Calculated properties

r2SCAN+rVV10 predicts that Au$_2$S$_3$ (C2) has a conventional cell volume (20 atoms) of 505.4 Å³.

BEEF-vdW predicts that hexagonal SnMn$_3$ has a unit cell volume (8 atoms) of 123.6 Å³ and a volume per atom of 15.45 Å³.

r2SCAN meta-GGA predicts that TaNb$_5$C$_3$N$_3$ (P3m1) has a volume of the unit cell (Z = 1) of 130.7 Å³ and a volume per atom of 10.89 Å³.

r2SCAN+rVV10 predicts that C$_3$H$_{12}$AlN (R3m) (remark: doubtful) has a volume of the unit cell (hexagonal axes) of 470.1 Å³ and a number of formula units Z of 3.

r2SCAN meta-GGA gives Cs2Li4IrO6 (P-3m1) a volume of the conventional unit cell of 171.9 Å³, a number of atoms in the cell of 13 and a volume per atom of 13.22 Å³.

r2SCAN+rVV10 predicts that Sn$_3$Cs$_4$I$_2$Br$_{10}$ (Cm) has a volume of the conventional unit cell of 1454 Å³ and a number of formula units Z of 2.

HISS gives LiPd2Cu9 (P-3m1) a cell volume V of 152.0 Å³ and a number of formula units Z of 1.

TM predicts that zinc-blende BP (F$\bar{4}$3m) has a volume of the unit cell (Z = 4) of 91.74 Å³.

r2SCAN meta-GGA predicts that Pb$_2$SnCa (P4/mmm) has a unit cell volume of 115.2 Å³, a number of formula units Z of 1 and a volume per atom of 28.81 Å³.

GGA-PBEsol gives YTe (P$\bar{6}$m2) a conventional cell volume (2 atoms) of 56.62 Å³ and a volume per atom of 28.31 Å³.

Stillinger-Weber (force field) predicts that Hg$_2$ZnCd$_9$S$_{12}$ (Cm) has a cell volume V (Z = 2) of 1173 Å³ and a volume per atom of 24.44 Å³.

SevenNet-0 (machine-learned potential) predicts that TcUC$_2$ (Pnma) has a volume of the conventional unit cell of 196.3 Å³, a number of formula units Z of 4 and a volume per atom of 12.27 Å³.

PBE+D3(BJ) gives CuSe (Cmcm) a conventional cell volume of 459.3 Å³ and a number of atoms in the cell of 24.

r2SCAN meta-GGA gives Pt$_2$Ca$_3$Sb$_3$ (Cmcm) a unit cell volume (Z = 4) of 777.6 Å³.

MACE-MPA-0 (machine-learned potential) predicts that Sb$_2$B$_3$N$_5$ (I$\bar{4}$m2) has a unit-cell volume of 194.1 Å³ and a number of formula units Z of 2.

DFT-LDA gives LiMgPdSn-type GaCoFeCr (remark: doubtful: the cells may be in different spin or electronic states, so their differences needn't come from the stated change) a unit cell volume of 176.5 Å³, a number of formula units Z of 4 and a volume per atom of 11.03 Å³.